crystal & symmetry & method & result \\
\hline
AuV$_{2}$O$_{6}$ & Ibam, no. 72 & r2SCAN+U & shortest V–O distance 1.67 Å; shortest Au–O distance 2.09 Å \\
C$_{26}$H$_{22}$Br$_{2}$N$_{2}$O$_{4}$ & P$\bar{1}$, no. 2 & r2SCAN+rVV10 & electron effective mass along a direction 16° from [1$\bar{1}$1] 1.8 m₀; electron effective mass along a direction 21° from [110] 8.3 m₀; electron effective mass along a direction 6° from [10$\bar{1}$] 18 m₀ \\